Calculated properties

| Crystal | Space group | Method | Shear modulus G [GPa] | Modulus of elasticity in tension [GPa] | Poisson coefficient | Density [g/cm^3] | Bulk modulus B [GPa] | Ranganathan–Ostoja-Starzewski anisotropy index |
|---|---|---|---|---|---|---|---|---|
| CrNiIr2 | Pmmm, No. 47 | r2SCAN meta-GGA | 149 | 374 | 0.25 | 15.9 | 253 | 0.54 |